1. Y2CuIn8 (P4/mmm): r2SCAN meta-GGA d_NN(Cu–In) 2.76 Å, d_NN(In–In) 2.96 Å, d_NN(Y–In) 3.24 Å
2. La₂NiP₃Rh₄ (P4̄m2, no. 115): r2SCAN meta-GGA d_NN(Rh–P) 2.35 Å, d_NN(Ni–Rh) 2.40 Å, d_NN(La–Ni) 3.14 Å
3. AuMg₂PtSr (I4mm, no. 107): r2SCAN meta-GGA d_NN(Mg–Pt) 2.67 Å, d_NN(Pt–Au) 2.74 Å, d_NN(Sr–Pt) 3.33 Å
4. Ce₂MgRb₃S₆ (C2/m, no. 12): r2SCAN+rVV10 d_NN(Mg–S) 2.72 Å, d_NN(Ce–S) 2.79 Å, d_NN(Rb–S) 3.30 Å
5. GaPtZr₂ (P2₁/m, no. 11): r2SCAN meta-GGA d_NN(Pt–Ga) 2.68 Å, d_NN(Zr–Pt) 2.77 Å
6. Sr2AgAu4Sb3 (P-4m2): r2SCAN+rVV10 d_NN(Au–Sb) 2.64 Å, d_NN(Ag–Au) 2.77 Å, d_NN(Sr–Sb) 3.49 Å
7. As₂Cs₂Zr (Ibam, no. 72): r2SCAN+rVV10 d_NN(Zr–As) 2.62 Å, d_NN(Cs–As) 3.64 Å
8. F₇GeLi₃ (Cm, no. 8): r2SCAN meta-GGA d_NN(Ge–F) 1.78 Å, d_NN(Li–F) 1.79 Å